Simulation summary

Compound; Symmetry; Functional; Result
FeSc2SnO6; P1; r2SCAN+U; "square root of the a-axis mean-square displacement of Fe at 298 K 0.071 Å; RMS atomic displacement (Fe, b axis, 298 K) 0.072 Å; Fe c-axis RMS displacement at 298 K 0.080 Å; square root of the a-axis mean-square displacement of Sc at 298 K 0.065 Å; RMS atomic displacement (Sc, b axis, 298 K) 0.066 Å; Sc c-axis RMS displacement at 298 K 0.070 Å"
Sr3Te2S; P-3m1; r2SCAN+rVV10; "Sr c-axis RMS displacement at 298 K 0.103 Å; √⟨u_⊥c²⟩ of Sr at 298 K 0.102 Å; Te c-axis RMS displacement at 298 K 0.099 Å; √⟨u_⊥c²⟩ of Te at 298 K 0.100 Å; S c-axis RMS displacement at 298 K 0.103 Å; √⟨u_⊥c²⟩ of S at 298 K 0.101 Å"
C4H8MnN2O6; C2/c; r2SCAN+U+rVV10; "square root of the a-axis mean-square displacement of N at 298 K 0.229 Å; RMS atomic displacement (N, b axis, 298 K) 0.160 Å; N c-axis RMS displacement at 298 K 0.197 Å; square root of the a-axis mean-square displacement of H at 298 K 0.311 Å; RMS atomic displacement (H, b axis, 298 K) 0.184 Å; H c-axis RMS displacement at 298 K 0.267 Å"
RbHoSe2; R-3m; r2SCAN+rVV10; "Rb c-axis RMS displacement at 298 K 0.113 Å; √⟨u_⊥c²⟩ of Rb at 298 K 0.132 Å; Ho c-axis RMS displacement at 298 K 0.098 Å; √⟨u_⊥c²⟩ of Ho at 298 K 0.088 Å; Se c-axis RMS displacement at 298 K 0.095 Å; √⟨u_⊥c²⟩ of Se at 298 K 0.094 Å"
RbDyO2; R-3m; r2SCAN; "Rb c-axis RMS displacement at 298 K 0.100 Å; √⟨u_⊥c²⟩ of Rb at 298 K 0.108 Å; Dy c-axis RMS displacement at 298 K 0.076 Å; √⟨u_⊥c²⟩ of Dy at 298 K 0.062 Å; O c-axis RMS displacement at 298 K 0.084 Å; √⟨u_⊥c²⟩ of O at 298 K 0.079 Å"
Ca3(BO3)P; P63/mmc; r2SCAN; "Ca c-axis RMS displacement at 298 K 0.087 Å; √⟨u_⊥c²⟩ of Ca at 298 K 0.089 Å; B c-axis RMS displacement at 298 K 0.089 Å; √⟨u_⊥c²⟩ of B at 298 K 0.067 Å; P c-axis RMS displacement at 298 K 0.082 Å; √⟨u_⊥c²⟩ of P at 298 K 0.100 Å"
Bi2O2Se; I4/mmm; r2SCAN; "Bi c-axis RMS displacement at 298 K 0.094 Å; √⟨u_⊥c²⟩ of Bi at 298 K 0.114 Å; O c-axis RMS displacement at 298 K 0.093 Å; √⟨u_⊥c²⟩ of O at 298 K 0.087 Å; Se c-axis RMS displacement at 298 K 0.146 Å; √⟨u_⊥c²⟩ of Se at 298 K 0.116 Å"
Y4Te2SeS4; C2/m; r2SCAN+rVV10; "square root of the a-axis mean-square displacement of Se at 298 K 0.174 Å; RMS atomic displacement (Se, b axis, 298 K) 0.086 Å; Se c-axis RMS displacement at 298 K 0.174 Å; square root of the a-axis mean-square displacement of S at 298 K 0.083 Å; RMS atomic displacement (S, b axis, 298 K) 0.097 Å; S c-axis RMS displacement at 298 K 0.083 Å"
GaP; P42/mnm; r2SCAN; "Ga c-axis RMS displacement at 298 K 0.084 Å; √⟨u_⊥c²⟩ of Ga at 298 K 0.091 Å; P c-axis RMS displacement at 298 K 0.081 Å; √⟨u_⊥c²⟩ of P at 298 K 0.085 Å"
Li2Fe3SnO8; Cc; r2SCAN+U; "square root of the a-axis mean-square displacement of Li at 298 K 0.107 Å; RMS atomic displacement (Li, b axis, 298 K) 0.102 Å; Li c-axis RMS displacement at 298 K 0.099 Å; square root of the a-axis mean-square displacement of Fe at 298 K 0.068 Å; RMS atomic displacement (Fe, b axis, 298 K) 0.067 Å; Fe c-axis RMS displacement at 298 K 0.072 Å"
LaCrGe3; P63/mmc; r2SCAN; "La c-axis RMS displacement at 298 K 0.090 Å; √⟨u_⊥c²⟩ of La at 298 K 0.081 Å; Cr c-axis RMS displacement at 298 K 0.079 Å; √⟨u_⊥c²⟩ of Cr at 298 K 0.081 Å; Ge c-axis RMS displacement at 298 K 0.094 Å; √⟨u_⊥c²⟩ of Ge at 298 K 0.076 Å"
Tm2Ni2Al; Immm; r2SCAN; "square root of the a-axis mean-square displacement of Al at 298 K 0.076 Å; RMS atomic displacement (Al, b axis, 298 K) 0.078 Å; Al c-axis RMS displacement at 298 K 0.093 Å"
KLiTe; P4/nmm; r2SCAN+rVV10; "K c-axis RMS displacement at 298 K 0.154 Å; √⟨u_⊥c²⟩ of K at 298 K 0.145 Å; Li c-axis RMS displacement at 298 K 0.151 Å; √⟨u_⊥c²⟩ of Li at 298 K 0.149 Å; Te c-axis RMS displacement at 298 K 0.130 Å; √⟨u_⊥c²⟩ of Te at 298 K 0.116 Å"
ZnSeO4; Cmcm; r2SCAN; "square root of the a-axis mean-square displacement of Zn at 298 K 0.110 Å; RMS atomic displacement (Zn, b axis, 298 K) 0.088 Å; Zn c-axis RMS displacement at 298 K 0.090 Å; square root of the a-axis mean-square displacement of Se at 298 K 0.067 Å; RMS atomic displacement (Se, b axis, 298 K) 0.073 Å; Se c-axis RMS displacement at 298 K 0.083 Å"
Y3BiO7; P-1; r2SCAN; "square root of the a-axis mean-square displacement of O at 298 K 0.080 Å; RMS atomic displacement (O, b axis, 298 K) 0.083 Å; O c-axis RMS displacement at 298 K 0.087 Å"
HoScS3; Pnma; r2SCAN; "square root of the a-axis mean-square displacement of S at 298 K 0.087 Å; RMS atomic displacement (S, b axis, 298 K) 0.106 Å; S c-axis RMS displacement at 298 K 0.096 Å"
SrAl2Ge2O8; P-3; r2SCAN; "Sr c-axis RMS displacement at 298 K 0.087 Å; √⟨u_⊥c²⟩ of Sr at 298 K 0.098 Å; Al c-axis RMS displacement at 298 K 0.081 Å; √⟨u_⊥c²⟩ of Al at 298 K 0.077 Å; Ge c-axis RMS displacement at 298 K 0.079 Å; √⟨u_⊥c²⟩ of Ge at 298 K 0.074 Å"
YVF5; C2/c; r2SCAN+U; "square root of the a-axis mean-square displacement of F at 298 K 0.133 Å; RMS atomic displacement (F, b axis, 298 K) 0.130 Å; F c-axis RMS displacement at 298 K 0.135 Å"
Ba2Fe2OSe2F2; I4/mmm; r2SCAN; "Ba c-axis RMS displacement at 298 K 0.102 Å; √⟨u_⊥c²⟩ of Ba at 298 K 0.086 Å; Fe c-axis RMS displacement at 298 K 0.109 Å; √⟨u_⊥c²⟩ of Fe at 298 K 0.102 Å; O c-axis RMS displacement at 298 K 0.131 Å; √⟨u_⊥c²⟩ of O at 298 K 0.087 Å"
SrPuO4; C2/m; r2SCAN; "square root of the a-axis mean-square displacement of Sr at 298 K 0.075 Å; RMS atomic displacement (Sr, b axis, 298 K) 0.077 Å; Sr c-axis RMS displacement at 298 K 0.071 Å; square root of the a-axis mean-square displacement of Pu at 298 K 0.060 Å; RMS atomic displacement (Pu, b axis, 298 K) 0.061 Å; Pu c-axis RMS displacement at 298 K 0.054 Å"
NaTa3O8; Ibam; r2SCAN; "square root of the a-axis mean-square displacement of Na at 298 K 0.156 Å; RMS atomic displacement (Na, b axis, 298 K) 0.122 Å; Na c-axis RMS displacement at 298 K 0.126 Å; square root of the a-axis mean-square displacement of Ta at 298 K 0.056 Å; RMS atomic displacement (Ta, b axis, 298 K) 0.060 Å; Ta c-axis RMS displacement at 298 K 0.057 Å"
IrAl3; P63/mmc; r2SCAN; "Ir c-axis RMS displacement at 298 K 0.059 Å; √⟨u_⊥c²⟩ of Ir at 298 K 0.068 Å; Al c-axis RMS displacement at 298 K 0.083 Å; √⟨u_⊥c²⟩ of Al at 298 K 0.083 Å"
Ca2NbO3N; Cmc21; r2SCAN; "square root of the a-axis mean-square displacement of O at 298 K 0.077 Å; RMS atomic displacement (O, b axis, 298 K) 0.088 Å; O c-axis RMS displacement at 298 K 0.087 Å; square root of the a-axis mean-square displacement of N at 298 K 0.100 Å; RMS atomic displacement (N, b axis, 298 K) 0.076 Å; N c-axis RMS displacement at 298 K 0.073 Å"
LaSnSbO6; P312; r2SCAN; "La c-axis RMS displacement at 298 K 0.066 Å; √⟨u_⊥c²⟩ of La at 298 K 0.083 Å; Sn c-axis RMS displacement at 298 K 0.076 Å; √⟨u_⊥c²⟩ of Sn at 298 K 0.060 Å; Sb c-axis RMS displacement at 298 K 0.071 Å; √⟨u_⊥c²⟩ of Sb at 298 K 0.058 Å"
C4H8Li2O8; P-1; r2SCAN+rVV10; "square root of the a-axis mean-square displacement of Li at 298 K 0.132 Å; RMS atomic displacement (Li, b axis, 298 K) 0.135 Å; Li c-axis RMS displacement at 298 K 0.138 Å; square root of the a-axis mean-square displacement of H at 298 K 0.164 Å; RMS atomic displacement (H, b axis, 298 K) 0.172 Å; H c-axis RMS displacement at 298 K 0.169 Å"
β-CsBiS2; -; r2SCAN+rVV10; "square root of the a-axis mean-square displacement of S at 298 K 0.200 Å; RMS atomic displacement (S, b axis, 298 K) 0.151 Å; S c-axis RMS displacement at 298 K 0.183 Å"
Ba4SnTe5; I4; r2SCAN+rVV10; "Ba c-axis RMS displacement at 298 K 0.121 Å; √⟨u_⊥c²⟩ of Ba at 298 K 0.120 Å; Sn c-axis RMS displacement at 298 K 0.146 Å; √⟨u_⊥c²⟩ of Sn at 298 K 0.174 Å; Te c-axis RMS displacement at 298 K 0.126 Å; √⟨u_⊥c²⟩ of Te at 298 K 0.124 Å"
Ca2HfO4; Pbam; r2SCAN; "square root of the a-axis mean-square displacement of O at 298 K 0.073 Å; RMS atomic displacement (O, b axis, 298 K) 0.079 Å; O c-axis RMS displacement at 298 K 0.071 Å"
BaV2SiO8; P-3; r2SCAN; "Ba c-axis RMS displacement at 298 K 0.082 Å; √⟨u_⊥c²⟩ of Ba at 298 K 0.114 Å; V c-axis RMS displacement at 298 K 0.075 Å; √⟨u_⊥c²⟩ of V at 298 K 0.069 Å; Si c-axis RMS displacement at 298 K 0.081 Å; √⟨u_⊥c²⟩ of Si at 298 K 0.067 Å"
Ba2ZnSbP; P21/m; r2SCAN+rVV10; "square root of the a-axis mean-square displacement of Sb at 298 K 0.118 Å; RMS atomic displacement (Sb, b axis, 298 K) 0.097 Å; Sb c-axis RMS displacement at 298 K 0.125 Å; square root of the a-axis mean-square displacement of P at 298 K 0.114 Å; RMS atomic displacement (P, b axis, 298 K) 0.105 Å; P c-axis RMS displacement at 298 K 0.119 Å"
Ba2ZnAs2; Ibam; r2SCAN+rVV10; "square root of the a-axis mean-square displacement of Ba at 298 K 0.114 Å; RMS atomic displacement (Ba, b axis, 298 K) 0.108 Å; Ba c-axis RMS displacement at 298 K 0.112 Å; square root of the a-axis mean-square displacement of Zn at 298 K 0.108 Å; RMS atomic displacement (Zn, b axis, 298 K) 0.114 Å; Zn c-axis RMS displacement at 298 K 0.106 Å"
NiPt2O6; P-31m; r2SCAN+U; "Ni c-axis RMS displacement at 298 K 0.074 Å; √⟨u_⊥c²⟩ of Ni at 298 K 0.066 Å; Pt c-axis RMS displacement at 298 K 0.058 Å; √⟨u_⊥c²⟩ of Pt at 298 K 0.052 Å; O c-axis RMS displacement at 298 K 0.078 Å; √⟨u_⊥c²⟩ of O at 298 K 0.071 Å"